According to DFT-r2SCAN, LiSnO(AsO4) (space group C2/c) has an E above hull of 13 meV/atom, a crystal binding energy relative to isolated atoms of 4.50 eV atom⁻¹, a mass per unit volume of 4.60 g/cm³ and an E_form (SOC) of -1.757 eV atom⁻¹.
At the SCAN level, LuY2Cu (space group P4/mmm) (cell parameters taken from LaY2Cu) shows a density of states N(E) averaged over approximately E_F ± 0.2 eV of 1.511 states/eV per atom and a Fermi-surface average of v_F of 2.324 10⁵ m/s.
According to r2SCAN+U, Cr7(PO4)6 (space group P-1) has a total magnetic moment per atom of 0.00 μB per atom.
According to DFT-r2SCAN, Mg15Hf (space group P-6m2) has a ħω_p (intraband, unscreened) of 3.97 eV, a minimum principal-axis bare plasma energy ħω_p,min of 3.22 eV, a lowest volume plasmon energy E_p of 11.24 eV, a −ε_1/ε_2 at 633 nm of 1.5, a solar absorptance of an opaque sample of 19 % and a luminous transmittance of a 10 nm thick film of 22 %.
At the DFT-r2SCAN level, Sc3ZnO (space group Pm-3m) shows a ΔH_f of -1.52 eV atom⁻¹.
At the DFT-PBE level, orthorhombic SrZrO3 (space group Pnma) shows a ΔH_f of -3.29 eV atom⁻¹. When it is measured, the formation enthalpy is -1778.2 kJ/mol (298 K).
At the r2SCAN+rVV10 level, the 2D heterostructure MoxW1−xSe2 (x = 0.75)/MoSSe shows an adhesion energy of 17.47 meV Å⁻², an interlayer separation of 3.545 Å and an interfacial dipole of 0.022 eV.
At the r2SCAN+rVV10 shifted to the HSE06 gap level, K2Li2NpSe4 (space group C2/m) shows a refractive index at 589 nm at 8° to the c axis of 2.27, a refractive index for 589 nm light polarised at an angle of 26° to the b-axis of 2.44 and a 589 nm refractive index along an indicatrix axis inclined at 29° to a of 2.44.
According to DFT-r2SCAN, Mg2Cd2S3Se (space group R3m) has a mass per unit volume of 3.744 g/cm³, a mean distance to the closest neighbouring atom of 2.493 Å, a lattice parameter along the a axis of 4.130 Å, a unit-cell edge length c of 40.40 Å and an average distance from the Cd site to its 4 nearest neighbors of 2.556 Å.
At the DFT-r2SCAN level, YMg2AgAu4 (space group R-3m) shows a real part of the relative permittivity at 633 nm of -14 and an ε″(633 nm) of 13.
According to DFT-r2SCAN, LaNi4Ga (space group P-6m2) (remark: metallic, and in good metals electrons carry most of the heat) has a Pugh ratio (K/G) of 2.42, a longitudinal elastic wave velocity (v_l) of 5.07 km/s, a shear sound velocity of 2.62 km/s, a mean acoustic wave velocity of 2.93 km/s, a θ_Debye of 356 K and a minimum lattice thermal conductivity of 0.95 W/m-K.
According to r2SCAN+rVV10, Tl3PmY2S6 (space group C2/m) has an average partial charge on thallium by Bader partitioning of 0.61 e, an average partial charge on promethium by Bader partitioning of 1.94 e, an average partial charge on yttrium by Bader partitioning of 2.02 e and an average partial charge on sulfur by Bader partitioning of -1.30 e.
According to DFT-HSE06, CdSnP2(110) (I-42d) on InGaP2(100) (P-4m2) [zincblende (110)] (remark: not checked against measurements) has a VBM of CdSnP2 relative to InGaP2 of 0.03 eV and a CBM of CdSnP2 relative to InGaP2 of -0.56 eV.
According to DFT-r2SCAN, Y2Cu5Zn5 (space group Pmmm) has a spectral reflectance R(λ) at 450 nm of 38 %, a spectral reflectance R(λ) at 550 nm of 66 %, a spectral reflectance R(λ) at 633 nm of 76 % and a spectral reflectance R(λ) at 650 nm of 77 %.
At the DFT-r2SCAN level, VNi6Ga (space group P4/mmm) shows an average volume of vanadium atoms by Bader partitioning of 8.9 Å3, an average volume of nickel atoms by Bader partitioning of 11.2 Å3 and an average volume of gallium atoms by Bader partitioning of 11.1 Å3.
At the WC level, Al4Ti3O12 (space group R-3) shows a directional harmonic mean hole mass ⟨1/m_h*⟩⁻¹ of 1.090 m_0.